SnK₂Sb₂Se₆ (P-3); r²SCAN+rVV10 shifted to the HSE06 gap; refractive index at long wavelengths 2.73; electronic permittivity 7.47; refractive index at 589 nm 3.15; birefringence at long wavelengths 0.394; birefringence at 589 nm 0.763; onset of direct absorption at 1 per μm 1.68 eV
NaIn2UCl6 (R3); r²SCAN+U shifted to the HSE06 gap; refractive index at long wavelengths 1.88; electronic permittivity 3.52; refractive index at 589 nm 1.95; birefringence at long wavelengths 0.004; birefringence at 589 nm 0.004; onset of direct absorption at 1 per μm 2.81 eV